With r2SCAN, we obtain for Ti2MoC2 (C2/m) a ΔEf of -0.66 eV atom⁻¹.
With r²SCAN+rVV10, we obtain for C15H12N4 (P-1) a ΔEf of 0.06 eV atom⁻¹.
With r²SCAN+rVV10, we obtain for Al5O6(BO3) (Cmc21) a ΔEf of -3.23 eV atom⁻¹.
Calculations on La9O9(O3)(O2)4 (Cm) with r2SCAN yield a ΔEf of -2.87 eV atom⁻¹.
Calculations on HfZrCSe (P63mc) with r2SCAN yield a ΔEf of -1.35 eV atom⁻¹.
Calculations on CaSb (P63/mmc) with LDA (remark: doubtful: it includes the strain energy of another functional's geometry) yield a ΔEf of -0.97 eV atom⁻¹.
Calculations on Cd4Hg3S6Se (R3m) with PET-MAD-S 1.6 (machine-learned potential) yield a ΔEf of -0.57 eV atom⁻¹.
With LDA, we obtain for YMoN3 (P21/m) a ΔEf of -1.27 eV atom⁻¹.
Calculations on Sr2PN3 (Cmce) with r2SCAN yield a ΔEf of -1.20 eV atom⁻¹.
Calculations on Ba2ZrSeS3 (Immm) with r²SCAN+rVV10 yield a ΔEf of -2.15 eV atom⁻¹.
Calculations on LaFe3O4 (Pm-3n) with r2SCAN yield a ΔEf of -1.81 eV atom⁻¹.
With r2SCAN, we obtain for SrHg2CdF8 (I-4m2) a ΔEf of -2.48 eV atom⁻¹.